{"compound": "Zr4C2SbS", "space_group": "P-6m2", "method": "HISS", "unit cell volume (Z = 1) [Å³]": 131.4}
{"compound": "Nb3Co2Mg3", "space_group": "P-62m", "method": "DFT-PBEsol", "unit cell volume (8 atoms) [Å³]": 129.6, "volume per atom [Å³]": 16.20}
{"compound": "Zn4PS2Cl", "space_group": "I-42m", "method": "DFT-r2SCAN", "unit cell volume (16 atoms) [Å³]": 329.4, "volume per atom [Å³]": 20.59}
{"compound": "LaMgZn2", "space_group": "Amm2", "method": "DFT-r2SCAN", "unit cell volume (Z = 2) [Å³]": 187.7}